Computed values

Compound & Symmetry & Theory & Result \\
\hline
Ba$_{2}$Mn(OH)$_{6}$ & P2$_{1}$/c, monoclinic & r²SCAN+U and HSE06 & optical permittivity ε$_{opt}$ 2.94; vibrational part of the static dielectric constant 11.1; index of refraction 1.72; optical birefringence 0.009; reflectance R (hν < E$_{g}$) 0.069; clamped-ion polarisability 15.5 Å³ per formula unit \\
B$_{2}$S$_{3}$ & P2$_{1}$/c, monoclinic & r²SCAN and r²SCAN+rVV10 & optical permittivity ε$_{opt}$ 4.45; vibrational part of the static dielectric constant 0.73; index of refraction 2.11; optical birefringence 0.655; reflectance R (hν < E$_{g}$) 0.127; clamped-ion polarisability 12.6 Å³ per formula unit \\
KAuF$_{4}$ & I4/mcm, tetragonal & HSE & optical permittivity ε$_{opt}$ 2.21; index of refraction 1.49; optical birefringence 0.045; reflectance R (hν < E$_{g}$) 0.038; clamped-ion polarisability 7.02 Å³ per formula unit \\
CsZr2(PO4)3 & R-3c & r²SCAN & optical permittivity ε$_{opt}$ 2.98; vibrational part of the static dielectric constant 6.46; index of refraction 1.73; optical birefringence 0.044; reflectance R (hν < E$_{g}$) 0.071; clamped-ion polarisability 25.6 Å³ per formula unit \\
Lu$_{2}$O$_{2}$(O$_{2}$) & C2/m, monoclinic & r²SCAN & optical permittivity ε$_{opt}$ 3.97; lowest zone-center optical phonon frequency 104 cm-1; highest zone-centre phonon wavenumber with the longitudinal-optical (LO) correction 914 cm-1 \\
Pb2Cu(BO3)2 & P21/c & HSE & optical permittivity ε$_{opt}$ 4.28; index of refraction 2.07; optical birefringence 0.133; reflectance R (hν < E$_{g}$) 0.121; clamped-ion polarisability 17.4 Å³ per formula unit \\
KCuPO$_{4}$ & Cmce, orthorhombic & HSE & optical permittivity ε$_{opt}$ 2.60; index of refraction 1.61; optical birefringence 0.066; reflectance R (hν < E$_{g}$) 0.055; clamped-ion polarisability 8.46 Å³ per formula unit \\
Fe$_{2}$TiO$_{5}$ & Cmcm, orthorhombic & HSE06, on the structure from r²SCAN+U & optical permittivity ε$_{opt}$ 5.18 \\
Tl$_{2}$ZrS$_{3}$ & P2$_{1}$/m, monoclinic & r²SCAN and r²SCAN+rVV10 & optical permittivity ε$_{opt}$ 8.53; vibrational part of the static dielectric constant 18.6; index of refraction 2.92; optical birefringence 0.079; reflectance R (hν < E$_{g}$) 0.240; clamped-ion polarisability 25.9 Å³ per formula unit \\
CaYBiSe$_{4}$ & P2/m, monoclinic & r²SCAN and r²SCAN+rVV10 & optical permittivity ε$_{opt}$ 7.33; vibrational part of the static dielectric constant 12.7; index of refraction 2.71; optical birefringence 0.470; reflectance R (hν < E$_{g}$) 0.212; clamped-ion polarisability 32.1 Å³ per formula unit \\
Rb$_{4}$B$_{9}$S$_{9}$ & P-1, triclinic & r²SCAN & optical permittivity ε$_{opt}$ 3.38; vibrational part of the static dielectric constant 3.51; index of refraction 1.84; optical birefringence 0.082; reflectance R (hν < E$_{g}$) 0.087; clamped-ion polarisability 52.5 Å³ per formula unit \\
Ba$_{3}$B$_{2}$S$_{6}$ & C2/c, monoclinic & r²SCAN and r²SCAN+rVV10 & optical permittivity ε$_{opt}$ 4.19; vibrational part of the static dielectric constant 4.45; index of refraction 2.05; optical birefringence 0.149; reflectance R (hν < E$_{g}$) 0.118; clamped-ion polarisability 35.5 Å³ per formula unit \\
Sc$_{2}$In$_{4}$O$_{9}$ & P-3c1, trigonal & HSE & optical permittivity ε$_{opt}$ 4.06; index of refraction 2.02; optical birefringence 0.055; reflectance R (hν < E$_{g}$) 0.113; clamped-ion polarisability 22.5 Å³ per formula unit \\
CeH2CP2O6 & C2/m, no. 12 & HSE & optical permittivity ε$_{opt}$ 3.41; index of refraction 1.85; optical birefringence 0.159; reflectance R (hν < E$_{g}$) 0.088; clamped-ion polarisability 15.1 Å³ per formula unit \\
Zn$_{4}$In$_{2}$O$_{7}$ & P6$_{3}$/mmc, hexagonal & r²SCAN & optical permittivity ε$_{opt}$ 4.46; vibrational part of the static dielectric constant 8.80; index of refraction 2.11; optical birefringence 0.019; reflectance R (hν < E$_{g}$) 0.128; clamped-ion polarisability 21.0 Å³ per formula unit \\
BaGa$_{2}$SiSe$_{6}$ & P1, triclinic & HSE & optical permittivity ε$_{opt}$ 6.06; index of refraction 2.46; optical birefringence 0.086; reflectance R (hν < E$_{g}$) 0.178; clamped-ion polarisability 39.2 Å³ per formula unit \\